Q: What does GW (G₀W₀@r²SCAN) give for Nb2Co2AlSb (space group No. 122)?
A: The quasiparticle weight at the valence band maximum is 0.74 and the quasiparticle weight at the conduction band minimum is 0.75.

Q: What does GW (G₀W₀@r²SCAN) give for ordered PbZr0.25Ti0.75O3 (space group No. 107)?
A: The quasiparticle weight at the valence band maximum is 0.77 and the theoretical band gap in the presence of spin-orbit coupling is 3.43 eV.

Q: What does GW (G₀W₀@r²SCAN) give for BaCu3O4 (space group No. 65)?
A: The quasiparticle weight at the valence band maximum is 0.70 and the quasiparticle weight at the conduction band minimum is 0.65.

Task: estimate the GW (G₀W₀@HSE06) result for AgCd2GaO4 (space group No. 121).
Answer: quasiparticle weight at the valence band maximum 0.76 and quasiparticle weight at the conduction band minimum 0.83

Q: What does GW (G₀W₀@r²SCAN) give for spinel Co3Se4 (space group Fd-3m)?
A: The quasiparticle weight at the valence band maximum is 0.68 and the quasiparticle weight at the conduction band minimum is 0.67.

Q: What does GW (G₀W₀@r²SCAN) give for delafossite CuFeO2?
A: The quasiparticle weight at the valence band maximum is 0.65 and the quasiparticle weight at the conduction band minimum is 0.61.

Q: What does GW (G₀W₀@r²SCAN) give for G-La2Si2O7 (space group P21/c)?
A: The quasiparticle weight at the valence band maximum is 0.79.